Computed values

compound; symmetry; case; theory; result
Ba2CaAl2P4; C2/m; La on Ca's site; DFT-HSE06; "donor level (+/0) above Ev 1.00 eV; donor level (+/0) below Ec 0.02 eV"
ordered Mg0.2Zn0.8O; P3m1; Zn vacancy defect, site 1a at 0 0 0.4; DFT-HSE06; "acceptor level (0/-) above Ev 0.45 eV; acceptor level (0/-) below Ec 2.27 eV; double acceptor level (-/2-) above Ev 1.18 eV; double acceptor level (-/2-) below Ec 1.55 eV"